Calculated properties

| formula | symmetry | functional | result |
|---|---|---|---|
| In3GaP3Bi | Pmm2 | DFT (PBEsol) | cell volume V 211.8 Å³; number of formula units Z 1; volume per atom 26.47 Å³ |
| Na2PbPuS4 | P2/m | DFT (r2SCAN) | unit cell volume (8 atoms) 193.4 Å³; volume per atom 24.18 Å³ |
| IrGe | No. 198 | DFT (r2SCAN) | unit-cell volume 128.2 Å³; number of formula units Z 4; volume per atom 16.02 Å³ |
| HfTi4Mn2 | R-3m | DFT (r2SCAN) | cell volume V (hexagonal axes, 21 atoms) 332.4 Å³ |
| Sc3Ru2Zn | P4/mmm | hybrid DFT (HSE06) | cell volume V (6 atoms) 103.8 Å³ |
| Zr3Be4Bi2 | No. 164 | r2SCAN+rVV10 | unit cell volume 165.3 Å³; number of formula units Z 1; volume per atom 18.37 Å³ |
| V2NbGa2 | No. 127 | PET-OMat-S (machine-learned potential) | unit-cell volume 152.3 Å³; number of atoms in the cell 10; volume per atom 15.23 Å³ |
| Mg2Zn6S6SeTe | No. 8 | DFT (PBE) | cell volume (32 atoms) 732.2 Å³ |
| Sr2As | No. 139 | DFT (r2SCAN) | unit cell volume (Z = 4) 392.6 Å³; volume per atom 32.72 Å³ |
| Mg2CdS2Te | No. 36 | DFT (r2SCAN) | conventional cell volume 635.6 Å³; number of atoms in the cell 24 |
| SrMg2Ni2 | No. 139 | DFT (r2SCAN) | cell volume 202.2 Å³; number of formula units Z 2 |
| ZrVN2 | No. 164 | DFT (PBEsol) | cell volume 41.14 Å³; number of atoms in the cell 4 |
| Al2NAs | No. 115 | PET-OMAD-S (machine-learned potential) | unit cell volume 62.73 Å³; number of atoms in the cell 4 |
| Ti2Fe4GaAs | No. 123 | DFT (r2SCAN) | unit-cell volume (8 atoms) 94.48 Å³ |
| InSeF | P63mc | DFT (PBEsol) | unit cell volume (6 atoms) 112.9 Å³; volume per atom 18.82 Å³ |
| indium monoselenide | No. 139 | OFR2 | unit cell volume (8 atoms) 195.0 Å³; volume per atom 24.37 Å³ |